Calculated properties

Q: What does r2SCAN give for CeGa2 (space group P6/mmm, hexagonal)?
A: The density ρ is 6.83 g/cc, the energy relative to competing phases is 11 meV atom⁻¹ and the E_coh per atom is 3.94 eV/atom.

Task: estimate the r2SCAN result for oxyvanite (trivanadium pentoxide).
Answer: density ρ 4.78 g/cc, energy relative to competing phases -5 meV atom⁻¹, E_coh per atom 6.20 eV/atom and total DOS at the Fermi energy 0.44 per eV per atom
When V3O5 (low-temperature phase, P2/c) is measured, the density is 4.72 g/cm³ (298 K, calculated from X-ray cell).

Task: estimate the r2SCAN result for GeNb2O6 (space group Cc, monoclinic).
Answer: density ρ 5.14 g/cc, energy relative to competing phases 17 meV atom⁻¹ and E_coh per atom 6.29 eV/atom

Q: What does r2SCAN+rVV10 give for RaTiS3 (space group Pm-3m, cubic)?
A: The density ρ is 5.42 g/cc, the energy relative to competing phases is 61 meV atom⁻¹ and the E_coh per atom is 5.07 eV/atom.

Task: estimate the r2SCAN result for CeAuGa (space group Imm2, orthorhombic).
Answer: density ρ 10.02 g/cc, E_coh per atom 4.27 eV/atom and total DOS at the Fermi energy 0.47 per eV per atom

Q: What does r2SCAN give for Mn3Cr2Se6 (space group C2/m, monoclinic)?
A: The density ρ is 5.52 g/cc and the E_coh per atom is 3.74 eV/atom.

Task: estimate the r2SCAN result for Y3Pt2AuPb3 (space group I-4m2, tetragonal) (ISPIN = 1).
Answer: density ρ 10.66 g/cc, E_coh per atom 4.88 eV/atom and total DOS at the Fermi energy 0.66 per eV per atom

Task: estimate the PBE result for Cs2Cu2HfSe4 (space group P4_2/mcm, tetragonal).
Answer: density ρ 5.54 g/cc, energy relative to competing phases -19 meV atom⁻¹ and E_coh per atom 3.81 eV/atom